DFT-HSE06 predicts that A15 Nb3Te has a cell volume V (Z = 2) of 143.1 Å³. rev-vdW-DF2 gives AlBr3 (#14) a conventional cell volume of 518.4 Å³, a number of atoms in the cell of 16 and a volume per atom of 32.40 Å³. DFT-r2SCAN predicts that fcc Hf has a cell volume (4 atoms) of 89.20 Å³. DFT-r2SCAN predicts that KLaTcO4 (#129) has a volume of the conventional unit cell of 205.9 Å³ and a number of formula units Z of 2. DFT-r2SCAN gives Cs2Ca2SbBi (P4mm) a unit cell volume of 267.8 Å³ and a number of formula units Z of 1. PET-MAD-S 1.6 (machine-learned potential) predicts that HgZn2SSe2 (#156) has a cell volume V (Z = 1) of 142.6 Å³. PET-OMAD-S (machine-learned potential) gives LaWO4 (Cmmm) (remark: doubtful: it relaxed to a cell whose proportions differ from the given one's by over 8%) a cell volume V of 174.1 Å³, a number of atoms in the cell of 12 and a volume per atom of 14.51 Å³. r2SCAN+U gives Ba3Fe2InO8 (#164) a unit cell volume (Z = 1) of 222.2 Å³. DFT-r2SCAN gives HfWN2 (#156) a unit cell volume of 174.1 Å³ and a number of atoms in the cell of 16. DFT-PBEsol predicts that Ba3Al2In4 (#12) has a volume of the unit cell of 557.3 Å³ and a number of formula units Z of 2. DFT-PBE predicts that TiMoN2 (#164) has a conventional cell volume of 39.56 Å³ and a number of formula units Z of 1. DFT-PBEsol gives InAlN2 (#156) a cell volume (4 atoms) of 51.66 Å³. DFT-PBEsol predicts that Hg2Tl4TeO (P2/m) has a unit cell volume (8 atoms) of 228.4 Å³ and a volume per atom of 28.55 Å³. r2SCAN+U gives CrTcF6 (#139) a cell volume of 257.4 Å³ and a number of formula units Z of 2. r2SCAN+rVV10 predicts that Y6BiP2Se3 (#12) has a cell volume of 591.6 Å³ and a number of atoms in the cell of 24. DFT-r2SCAN gives MoNi3 (#47) a cell volume V of 46.65 Å³, a number of atoms in the cell of 4 and a volume per atom of 11.66 Å³. r2SCAN+rVV10 gives C8H10Li4O13 (#20) a unit cell volume of 1252 Å³ and a number of atoms in the cell of 140. DFT-PBEsol gives Ti2Cr (#63) a unit-cell volume (Z = 4) of 174.9 Å³. DFT-r2SCAN gives ZrNbCN (#156) a unit cell volume of 46.65 Å³ and a number of formula units Z of 1. r2SCAN+U gives Na7Ca3Mo6O25 (#174) a volume of the unit cell of 640.8 Å³ and a number of atoms in the cell of 41. DFT-PBEsol gives ZrPd3 (#221) a unit cell volume of 62.53 Å³ and a number of atoms in the cell of 4. vdW-DF2 predicts that Ir2NiCoAl4 (Cmmm) has a cell volume V (Z = 2) of 216.1 Å³ and a volume per atom of 13.51 Å³. DFT-r2SCAN predicts that ZrCo3B (#221) has a unit-cell volume of 56.57 Å³ and a number of atoms in the cell of 5. DFT-PBEsol predicts that W3ReGa2C (#227) has a unit cell volume of 1497 Å³ and a number of atoms in the cell of 112. DFT-r2SCAN gives ZnRhF6 (#148) a unit-cell volume (hexagonal axes) of 293.3 Å³ and a number of atoms in the cell of 24. DFT-r2SCAN predicts that YSc6Zr2 (P-6m2) has a unit-cell volume (9 atoms) of 230.5 Å³. DFT-PBEsol gives Al4N2PSb (#38) a cell volume of 256.7 Å³, a number of formula units Z of 2 and a volume per atom of 16.04 Å³. DFT-HSE06 predicts that Lu3ScO6 (#148) has a unit cell volume (hexagonal axes, Z = 6) of 807.0 Å³. rev-vdW-DF2 predicts that CaF2 (Pnma) has a unit-cell volume (Z = 4) of 148.7 Å³. DFT-r2SCAN predicts that Ti2MnFeCo4 (#166) has a volume of the unit cell (hexagonal axes) of 299.0 Å³ and a number of atoms in the cell of 24. DFT-HSE06 gives MgHf2In (#123) a cell volume of 85.68 Å³ and a number of atoms in the cell of 4. DFT (LDA) gives TlSe-type TlInS2 (#140) a volume of the conventional unit cell (16 atoms) of 383.2 Å³ and a volume per atom of 23.95 Å³.